DFT results

| crystal | space group | theory | result |
|---|---|---|---|
| As$_2$Hf$_4$PSb | P-6m2, hexagonal | r2SCAN meta-GGA | L* (CIELAB colour) 77; a* coordinate in CIELAB color space 1; CIELAB yellow-blue coordinate b* 12; CIE 1976 a,b chroma 12 |
| V2W3Cr | Cmmm | r2SCAN meta-GGA | L* (CIELAB colour) 80; a* coordinate in CIELAB color space -1; CIELAB yellow-blue coordinate b* 0.00; CIE 1976 a,b chroma 1 |
| C$_2$PTe$_3$Y$_6$ | C2/m, monoclinic | r2SCAN meta-GGA | L* (CIELAB colour) 66; a* coordinate in CIELAB color space -1; CIELAB yellow-blue coordinate b* 6; CIE 1976 a,b chroma 6 |
| BaGa$_3$Mg | Cmcm, orthorhombic | r2SCAN meta-GGA | L* (CIELAB colour) 75; a* coordinate in CIELAB color space 2; CIELAB yellow-blue coordinate b* -4; CIE 1976 a,b chroma 5 |
| MoNbZr | Imma, orthorhombic | r2SCAN meta-GGA | L* (CIELAB colour) 84; a* coordinate in CIELAB color space -2; CIELAB yellow-blue coordinate b* 3; CIE 1976 a,b chroma 4 |
| TaNb3Mo | P-1 | r2SCAN meta-GGA | L* (CIELAB colour) 79; a* coordinate in CIELAB color space 2; CIELAB yellow-blue coordinate b* 0.00; CIE 1976 a,b chroma 2 |
| Ga$_2$Ni$_3$Tb | P6/mmm, hexagonal | r2SCAN meta-GGA | L* (CIELAB colour) 81; a* coordinate in CIELAB color space 2; CIELAB yellow-blue coordinate b* 13; CIE 1976 a,b chroma 13 |
| La2Ni4BiSb3 | P-4m2 | r2SCAN meta-GGA | L* (CIELAB colour) 75; a* coordinate in CIELAB color space 0.00; CIELAB yellow-blue coordinate b* 7; CIE 1976 a,b chroma 7 |
| Al$_3$In$_3$Y$_2$ | Pmmm, orthorhombic | r2SCAN meta-GGA | L* (CIELAB colour) 87; a* coordinate in CIELAB color space -3; CIELAB yellow-blue coordinate b* 1; CIE 1976 a,b chroma 3 |
| La2ScPd2 | P4/mbm | r2SCAN meta-GGA | L* (CIELAB colour) 77; a* coordinate in CIELAB color space -3; CIELAB yellow-blue coordinate b* 2; CIE 1976 a,b chroma 3 |
| BLaNi$_3$Pt | P6/mmm, hexagonal | r2SCAN meta-GGA | L* (CIELAB colour) 80; a* coordinate in CIELAB color space 0.00; CIELAB yellow-blue coordinate b* 2; CIE 1976 a,b chroma 2 |
| AlMn$_2$Ta | P4/mmm, tetragonal | r2SCAN meta-GGA | L* (CIELAB colour) 75; a* coordinate in CIELAB color space 1; CIELAB yellow-blue coordinate b* -1; CIE 1976 a,b chroma 2 |
| Ge$_2$Pd$_8$S | C2/m, monoclinic | r2SCAN meta-GGA | L* (CIELAB colour) 77; a* coordinate in CIELAB color space 1; CIELAB yellow-blue coordinate b* 4; CIE 1976 a,b chroma 4 |
| Cu$_2$SnY | P6$_3$/mmc, hexagonal | r2SCAN meta-GGA | L* (CIELAB colour) 73; a* coordinate in CIELAB color space -2; CIELAB yellow-blue coordinate b* -9; CIE 1976 a,b chroma 9 |
| Mg2Ni3Cu | R-3m | r2SCAN meta-GGA | L* (CIELAB colour) 83; a* coordinate in CIELAB color space -2; CIELAB yellow-blue coordinate b* 13; CIE 1976 a,b chroma 13 |
| Ga$_2$Pd$_9$Pt | P4/mmm, tetragonal | r2SCAN meta-GGA | L* (CIELAB colour) 83; a* coordinate in CIELAB color space 1; CIELAB yellow-blue coordinate b* 4; CIE 1976 a,b chroma 4 |
| Ba$_3$Bi$_3$Sn$_2$ | C2/m, monoclinic | r2SCAN+rVV10 | L* (CIELAB colour) 74; a* coordinate in CIELAB color space -2; CIELAB yellow-blue coordinate b* -1; CIE 1976 a,b chroma 2 |
| Ag$_6$Al$_6$Sr | Immm, orthorhombic | r2SCAN meta-GGA | L* (CIELAB colour) 85; a* coordinate in CIELAB color space 1; CIELAB yellow-blue coordinate b* 1; CIE 1976 a,b chroma 1 |
| CsIr2As2 | I4/mmm | r2SCAN meta-GGA | L* (CIELAB colour) 67; a* coordinate in CIELAB color space -5; CIELAB yellow-blue coordinate b* -3; CIE 1976 a,b chroma 5 |
| LaMgAuIn | F-43m | r2SCAN meta-GGA | L* (CIELAB colour) 81; a* coordinate in CIELAB color space 3; CIELAB yellow-blue coordinate b* 8; CIE 1976 a,b chroma 9 |
| Ag$_3$Pd$_4$Zn$_2$ | C2/m, monoclinic | r2SCAN meta-GGA | L* (CIELAB colour) 81; a* coordinate in CIELAB color space -1; CIELAB yellow-blue coordinate b* 7; CIE 1976 a,b chroma 7 |
| Y6Cu5Ag | Cmmm | r2SCAN meta-GGA | L* (CIELAB colour) 69; a* coordinate in CIELAB color space 4; CIELAB yellow-blue coordinate b* 6; CIE 1976 a,b chroma 7 |
| La$_2$MgRu | Cmcm, orthorhombic | r2SCAN+rVV10 | L* (CIELAB colour) 79; a* coordinate in CIELAB color space -1; CIELAB yellow-blue coordinate b* 4; CIE 1976 a,b chroma 4 |
| InS$_8$Sn$_3$Tl$_3$ | R-3m, rhombohedral | r2SCAN+rVV10 | L* (CIELAB colour) 61; a* coordinate in CIELAB color space 4; CIELAB yellow-blue coordinate b* 1; CIE 1976 a,b chroma 4 |
| NiAuSi2 | P-3m1 | r2SCAN meta-GGA | L* (CIELAB colour) 80; a* coordinate in CIELAB color space 2; CIELAB yellow-blue coordinate b* 10; CIE 1976 a,b chroma 10 |
| AgPRuSr | P4/nmm, tetragonal | r2SCAN meta-GGA | L* (CIELAB colour) 72; a* coordinate in CIELAB color space 6; CIELAB yellow-blue coordinate b* 6; CIE 1976 a,b chroma 9 |
| Fe2Pt | P63/mmc | r2SCAN meta-GGA | L* (CIELAB colour) 80; a* coordinate in CIELAB color space 0.00; CIELAB yellow-blue coordinate b* 0.00; CIE 1976 a,b chroma 0.00 |
| Cu$_4$ScZn$_4$ | I4/mmm, tetragonal | r2SCAN meta-GGA | L* (CIELAB colour) 85; a* coordinate in CIELAB color space 0.00; CIELAB yellow-blue coordinate b* 7; CIE 1976 a,b chroma 7 |
| Au$_5$Ca$_4$Mg | P4/mmm, tetragonal | r2SCAN meta-GGA | L* (CIELAB colour) 82; a* coordinate in CIELAB color space -2; CIELAB yellow-blue coordinate b* 3; CIE 1976 a,b chroma 4 |
| ZrMoSi | Pmmn | r2SCAN meta-GGA | L* (CIELAB colour) 79; a* coordinate in CIELAB color space -2; CIELAB yellow-blue coordinate b* 1; CIE 1976 a,b chroma 2 |
| Au$_4$Ga$_2$Y$_3$ | C2/m, monoclinic | r2SCAN meta-GGA | L* (CIELAB colour) 77; a* coordinate in CIELAB color space 1; CIELAB yellow-blue coordinate b* 9; CIE 1976 a,b chroma 9 |
| ErInPd | P-62m, hexagonal | r2SCAN meta-GGA | L* (CIELAB colour) 75; CIELAB yellow-blue coordinate b* -2; CIE 1976 a,b chroma 2 |